Sc4CoGa (C2/c) | DFT-r2SCAN | energy above hull 82 meV/atom | cohesive energy 4.26 eV/atom | states at Fermi level 0.77 per eV per atom | unenhanced Sommerfeld coefficient 10.92 mJ/(mol K²) | density 4.18 g/cm³
BaLa5In4 (P4/mmm) | DFT-r2SCAN | energy above hull 90 meV/atom | cohesive energy 3.60 eV/atom | states at Fermi level 0.62 per eV per atom | unenhanced Sommerfeld coefficient 14.6 mJ/(mol K²) | density 6.14 g/cm³
Ta4Nb3Pt (P4/mmm) | DFT-r2SCAN | energy above hull 6 meV/atom | cohesive energy 7.35 eV/atom | states at Fermi level 0.62 per eV per atom | unenhanced Sommerfeld coefficient 11.68 mJ/(mol K²) | density 14.17 g/cm³ | formation energy with spin-orbit coupling -0.256 eV/atom
Fe5SiB2 (I4/mcm, #140) | DFT-r2SCAN | energy above hull 0.0 meV/atom | cohesive energy 5.31 eV/atom | states at Fermi level 0.52 per eV per atom | unenhanced Sommerfeld coefficient 9.76 mJ/(mol K²) | density 6.91 g/cm³
RhMoTiHf (F-43m, #216) | DFT-r2SCAN | energy above hull 55 meV/atom | cohesive energy 6.04 eV/atom | states at Fermi level 0.77 per eV per atom | unenhanced Sommerfeld coefficient 7.28 mJ/(mol K²) | density 10.88 g/cm³ | formation energy with spin-orbit coupling -0.513 eV/atom
Bi2SbTe3 (P-3m1, #164) | r²SCAN+rVV10 | energy above hull 7 meV/atom | cohesive energy 2.78 eV/atom | states at Fermi level 0.016 per eV per atom | unenhanced Sommerfeld coefficient 0.24 mJ/(mol K²) | density 7.47 g/cm³ | formation energy with spin-orbit coupling -0.158 eV/atom
Ru2Zr (Fd-3m, #227) | DFT-r2SCAN | energy above hull 114 meV/atom | cohesive energy 6.46 eV/atom | states at Fermi level 1.17 per eV per atom | unenhanced Sommerfeld coefficient 8.31 mJ/(mol K²) | density 9.91 g/cm³
Nb10Ge6P (P-31m, #162) | DFT-r2SCAN | energy above hull 0.0 meV/atom | cohesive energy 5.98 eV/atom | states at Fermi level 0.51 per eV per atom | unenhanced Sommerfeld coefficient 20.2 mJ/(mol K²) | density 8.27 g/cm³
Sr6P3F (Cmc21) | r²SCAN+rVV10 | energy above hull 103 meV/atom | cohesive energy 3.83 eV/atom | states at Fermi level 0.33 per eV per atom | unenhanced Sommerfeld coefficient 7.7 mJ/(mol K²) | density 3.40 g/cm³
PdAg4Au5 (P4/mmm) | DFT-r2SCAN | energy above hull 6 meV/atom | cohesive energy 3.36 eV/atom | states at Fermi level 0.30 per eV per atom | unenhanced Sommerfeld coefficient 7.0 mJ/(mol K²) | density 14.77 g/cm³ | formation energy with spin-orbit coupling -0.091 eV/atom
Rh2NbZr6 (C2/m, #12) | DFT-r2SCAN | energy above hull 82 meV/atom | cohesive energy 6.03 eV/atom | states at Fermi level 0.81 per eV per atom | unenhanced Sommerfeld coefficient 17.19 mJ/(mol K²) | density 7.81 g/cm³
Ti3Hf2As2 (C2/m, #12) | DFT-r2SCAN | energy above hull 74 meV/atom | cohesive energy 5.44 eV/atom | states at Fermi level 0.64 per eV per atom | unenhanced Sommerfeld coefficient 10.64 mJ/(mol K²) | density 8.74 g/cm³ | formation energy with spin-orbit coupling -0.790 eV/atom
Sn4Ni15Cr (P4/mmm, #123) | DFT-r2SCAN | energy above hull 18 meV/atom | cohesive energy 4.41 eV/atom | states at Fermi level 0.57 per eV per atom | unenhanced Sommerfeld coefficient 27.0 mJ/(mol K²) | density 9.56 g/cm³ | formation energy with spin-orbit coupling -0.089 eV/atom
CuTiZr (P4/nmm, #129) | DFT-r2SCAN | energy above hull 9 meV/atom | cohesive energy 4.87 eV/atom | states at Fermi level 0.60 per eV per atom | unenhanced Sommerfeld coefficient 4.23 mJ/(mol K²) | density 6.54 g/cm³
Ag5Cl5F2 (C2/m) | DFT-r2SCAN | energy above hull 21 meV/atom | cohesive energy 2.67 eV/atom | states at Fermi level 0.37 per eV per atom | unenhanced Sommerfeld coefficient 10.4 mJ/(mol K²) | density 5.05 g/cm³
Pt4FeCa2Ge3 (P-4m2, #115) | DFT-r2SCAN | energy above hull 32 meV/atom | cohesive energy 5.08 eV/atom | states at Fermi level 0.58 per eV per atom | unenhanced Sommerfeld coefficient 13.6 mJ/(mol K²) | density 10.26 g/cm³ | formation energy with spin-orbit coupling -0.748 eV/atom
Hf2WAu (P4/mmm) | DFT-r2SCAN | energy above hull 103 meV/atom | cohesive energy 6.31 eV/atom | states at Fermi level 0.74 per eV per atom | unenhanced Sommerfeld coefficient 6.96 mJ/(mol K²) | density 16.28 g/cm³ | formation energy with spin-orbit coupling -0.286 eV/atom
La4IrGa12 (Im-3m) | DFT-r2SCAN | energy above hull 99 meV/atom | cohesive energy 3.97 eV/atom | states at Fermi level 0.36 per eV per atom | unenhanced Sommerfeld coefficient 14.6 mJ/(mol K²) | density 7.55 g/cm³ | formation energy with spin-orbit coupling -0.625 eV/atom
SnVNb6 (Cmmm, #65) | DFT-r2SCAN | energy above hull 62 meV/atom | cohesive energy 5.88 eV/atom | states at Fermi level 0.84 per eV per atom | unenhanced Sommerfeld coefficient 15.84 mJ/(mol K²) | density 8.47 g/cm³ | formation energy with spin-orbit coupling -0.069 eV/atom
Fe4Zn3 (I4/mmm) | DFT-r2SCAN | energy above hull 58 meV/atom | cohesive energy 3.26 eV/atom | states at Fermi level 0.55 per eV per atom | unenhanced Sommerfeld coefficient 9.17 mJ/(mol K²) | density 7.88 g/cm³
Os2Dy (P63/mmc, #194) | DFT-r2SCAN (remark: 4f levels left out) | energy above hull 0.0 meV/atom | states at Fermi level 1.00 per eV per atom | unenhanced Sommerfeld coefficient 7.05 mJ/(mol K²) | density 16.91 g/cm³ | formation energy with spin-orbit coupling -0.412 eV/atom
IrRh9Mo2 (P-1, #2) | DFT-r2SCAN | energy above hull 86 meV/atom | cohesive energy 5.73 eV/atom | states at Fermi level 0.96 per eV per atom | unenhanced Sommerfeld coefficient 27.0 mJ/(mol K²) | density 12.92 g/cm³ | formation energy with spin-orbit coupling -0.116 eV/atom
Pd12Mn3Te (P4/mmm, #123) | DFT-r2SCAN | energy above hull 30 meV/atom | cohesive energy 4.14 eV/atom | states at Fermi level 0.69 per eV per atom | unenhanced Sommerfeld coefficient 25.9 mJ/(mol K²) | density 10.65 g/cm³ | formation energy with spin-orbit coupling -0.316 eV/atom
Co4YP2 (P42/mnm, #136) | DFT-r2SCAN | energy above hull 73 meV/atom | cohesive energy 4.95 eV/atom | states at Fermi level 0.52 per eV per atom | unenhanced Sommerfeld coefficient 8.54 mJ/(mol K²) | density 7.12 g/cm³